With HSE06 hybrid DFT, we obtain for AuAgCu2 [P4/mmm] a lowest optical phonon frequency at Γ (imaginary shown as negative) of 95.20 cm⁻¹.
With r2SCAN meta-GGA, we obtain for Hg$_{5}$Pb$_{3}$S$_{6}$Se$_{2}$ [No. 156] (lattice parameters set to Cd$_{3}$Hg$_{5}$S$_{6}$Se$_{2}$ values) a lowest optical phonon frequency at Γ (imaginary shown as negative) of -45.80 cm⁻¹.